{"compound": "SrZn2", "space_group": "Imma", "system": "(011) surface", "method": "r2SCAN meta-GGA", "WF [eV]": 2.35}
{"compound": "MnIrCoPb intermetallic", "space_group": "F-43m", "system": "external pressure of 12 GPa", "method": "r2SCAN meta-GGA", "lowest Γ-point phonon frequency excluding acoustic modes (imaginary reported as negative) [cm-1]": 165.3}